NdNi4Ga6 [P-6m2], (20-21) surface, no spin by r²SCAN => surface energy 1.3 J/m2
diamond-cubic Ge [Fd-3m], C on Ge's site by HSE06 (remark: shallow levels aren't counted) => only stable charge 0 e
CdZnSnSe4 [I-4] by r²SCAN => lowest optical phonon at the zone centre (negative if imaginary) 58.75 cm⁻¹, mean electronic relative permittivity 6.958, long-wavelength refractive index (mean over directions) 2.638
hexagonal VLaB<sub>4</sub> [P6/mmm, no. 191] by r²SCAN => states at the Fermi level per eV per atom of its element (La 5d) 0.26, states at the Fermi level per eV per atom of its element (La 4f) 0.10, states at the Fermi level per eV per atom of its element (V 3d) 0.56, states at the Fermi level per eV per atom of its element (B 2p) 0.063
tetragonal ordered GaSb<sub>0.75</sub>As<sub>0.25</sub> [I-42m, no. 121], 600 K by r2SCAN+rVV10 => frequency below which heat is carried (50%) 41 cm-1, frequency below which heat is carried (90%) 96 cm-1
rhombohedral CrMn<sub>3</sub>Se<sub>6</sub> [R3, no. 146] by r²SCAN => log moment slope with log volume 0.57, hydrostatic bulk modulus 72.6 GPa
triclinic TeSe<sub>3</sub>O [P1, no. 1], biaxially strained by +2% in the (010) plane by MACE-MPA-0 (machine-learned potential) (remark: without LO-TO splitting) => top optical phonon 532 cm-1
tetragonal Al<sub>11</sub>NiTi<sub>4</sub> [P4mm, no. 99] by r²SCAN => log moment slope with log volume 1.19, hydrostatic bulk modulus 119 GPa
RbYO2 [R-3m], Cl on O's site by r2SCAN with HSE06 band edges (remark: further charges may be stable) => transition level above valence band (+1/0) 5.12 eV, transition level below conduction band (+1/0) 0.04 eV
trigonal NiNbP<sub>2</sub> [P-3m1, no. 164] by r2SCAN+rVV10 => computed band gap 0.0 eV
monoclinic BaVO<sub>6</sub>P [P2<sub>1</sub>/c, no. 14], 600 K by r²SCAN => lattice thermal conductivity (a) 0.86 W/(m K), lattice thermal conductivity (b) 1.2 W/(m K), lattice thermal conductivity (c) 1.3 W/(m K)
monoclinic FeLiI<sub>4</sub> [P2/m, no. 10], ISPIN = 1 by vdW-DF-cx => density of states within about 0.4 eV of the Fermi level 1.189 states/eV per atom